| crystal | space group | system | theory | result | observed |
|---|---|---|---|---|---|
| Ag3CaPS | F-43m | - | r2SCAN+rVV10 | density 5.98 g/cm³; cohesive energy 3.61 eV/atom | - |
| TiO(OH)2 | Imm2 | - | r2SCAN+rVV10 | density 3.10 g/cm³; energy above competing phases 103 meV/atom; cohesive energy 5.13 eV/atom | - |
| MnFeBeSi | F-43m | no spin | r²SCAN | density 6.30 g/cm³; cohesive energy 4.11 eV/atom; states at Fermi level 1.32 per eV per atom | - |
| YNaCs2Br6 | I4/m | - | r2SCAN+rVV10 | density 4.04 g/cm³; cohesive energy 3.70 eV/atom | YNaCs2Br6 (Fm-3m): density 3.9 g/cm³ (Ce-doped) |